BSi2P in I-42d was studied in PET-OMat-S+D3(BJ) (machine-learned potential), where its unit cell volume (Z = 4) equals 238.8 Å³.